DFT results

formula; symmetry; theory; result
Na3NbO4 (sodium orthoniobate); No. 12; r2SCAN; elastic modulus c46 -4.8 GPa
Ni5Ge3; C2/c; r2SCAN; "elastic modulus c55 68.0 GPa; elastic modulus c66 68.0 GPa; elastic modulus c15 -3.7 GPa; elastic modulus c35 14.7 GPa"
DySBr; No. 59; r²SCAN+rVV10; "elastic modulus c44 9.9 GPa; elastic modulus c55 15.0 GPa; elastic modulus c66 25.6 GPa"
V4InSnC2; P-6m2; r2SCAN; "elastic modulus c11 281 GPa; elastic modulus c12 85.6 GPa; elastic modulus c13 86.3 GPa; elastic modulus c33 245 GPa; elastic modulus c44 97.1 GPa"
Zn3BeO4; No. 121; r2SCAN; "elastic modulus c11 217 GPa; elastic modulus c12 143 GPa; elastic modulus c13 143 GPa; elastic modulus c33 206 GPa; elastic modulus c44 88.6 GPa; elastic modulus c66 89.6 GPa"
Y4Pd3Ga; No. 25; r2SCAN; "elastic modulus c11 104 GPa; elastic modulus c12 71.8 GPa; elastic modulus c13 59.4 GPa; elastic modulus c22 116 GPa; elastic modulus c23 73.8 GPa; elastic modulus c33 125 GPa"
BaPd3Si; No. 74; r2SCAN; "elastic modulus c11 129 GPa; elastic modulus c12 66.0 GPa; elastic modulus c13 83.1 GPa; elastic modulus c22 131 GPa; elastic modulus c23 88.4 GPa; elastic modulus c33 114 GPa"
C20H8F12N2O8Ru2; No. 2; r²SCAN+rVV10; "elastic modulus c44 11.3 GPa; elastic modulus c55 6.6 GPa; elastic modulus c66 5.7 GPa; elastic modulus c14 -4.3 GPa; elastic modulus c15 1.4 GPa; elastic modulus c16 -1.4 GPa"
MgPtAgIn; F-43m; r2SCAN; "elastic modulus c11 130 GPa; elastic modulus c12 108 GPa; elastic modulus c44 64.1 GPa"
Cu3InSe4; I-42m; r2SCAN; "elastic modulus c11 81.3 GPa; elastic modulus c12 64.4 GPa; elastic modulus c13 62.6 GPa; elastic modulus c33 78.5 GPa; elastic modulus c44 24.1 GPa; elastic modulus c66 28.7 GPa"
Ca8Sn2Ge; No. 12; r2SCAN; elastic modulus c46 1.6 GPa
CuFeV4O12; C2; r²SCAN+U; "elastic modulus c44 27.3 GPa; elastic modulus c55 32.2 GPa; elastic modulus c66 37.1 GPa; elastic modulus c15 0.7 GPa; elastic modulus c25 -3.7 GPa; elastic modulus c35 -4.2 GPa"
clinocervantite (antimony tetroxide); -; r2SCAN; "elastic modulus c44 107 GPa; elastic modulus c55 78.5 GPa; elastic modulus c66 62.5 GPa; elastic modulus c15 -28.6 GPa; elastic modulus c25 -4.3 GPa; elastic modulus c35 -54.9 GPa"
Zn3Ga2Te6; No. 5; r²SCAN+rVV10; "elastic modulus c11 67.9 GPa; elastic modulus c12 29.9 GPa; elastic modulus c13 21.2 GPa; elastic modulus c22 60.4 GPa; elastic modulus c23 32.9 GPa; elastic modulus c33 76.4 GPa"
Mn2CoB2; No. 65; r2SCAN; "elastic modulus c11 447 GPa; elastic modulus c12 122 GPa; elastic modulus c13 131 GPa; elastic modulus c22 446 GPa; elastic modulus c23 129 GPa; elastic modulus c33 337 GPa"
LaBO3 (lanthanum borate); No. 2; r2SCAN; "elastic modulus c44 25.3 GPa; elastic modulus c55 34.6 GPa; elastic modulus c66 45.6 GPa; elastic modulus c14 -6.5 GPa; elastic modulus c15 -30.7 GPa; elastic modulus c16 -26.3 GPa"
YScAsTe; No. 160; r²SCAN+rVV10; "elastic modulus c11 134 GPa; elastic modulus c12 44.3 GPa; elastic modulus c13 48.3 GPa; elastic modulus c33 149 GPa; elastic modulus c44 60.0 GPa; elastic modulus c14 -6.3 GPa"
Mg14HfSn; No. 38; r2SCAN; "elastic modulus c44 17.2 GPa; elastic modulus c55 19.7 GPa; elastic modulus c66 15.8 GPa"
BaYCuS3; P21/m; r2SCAN; "elastic modulus c11 84.0 GPa; elastic modulus c12 38.6 GPa; elastic modulus c13 38.6 GPa; elastic modulus c22 123 GPa; elastic modulus c23 27.2 GPa; elastic modulus c33 104 GPa"
Y5Sc; Cm; r2SCAN; elastic modulus c46 -0.3 GPa
Y2Co2In3; No. 12; r2SCAN; "elastic modulus c44 53.2 GPa; elastic modulus c55 46.1 GPa; elastic modulus c66 35.3 GPa; elastic modulus c15 -2.3 GPa; elastic modulus c25 9.7 GPa; elastic modulus c35 15.3 GPa"
BaPtIn2; No. 63; r2SCAN; "elastic modulus c44 21.3 GPa; elastic modulus c55 46.1 GPa; elastic modulus c66 23.3 GPa"
CaRhGa4; Pmma; r2SCAN; "elastic modulus c44 62.1 GPa; elastic modulus c55 44.6 GPa; elastic modulus c66 63.3 GPa"
Ta7Ir6B8; No. 175; r2SCAN; "elastic modulus c11 558 GPa; elastic modulus c12 157 GPa; elastic modulus c13 280 GPa; elastic modulus c33 367 GPa; elastic modulus c44 182 GPa"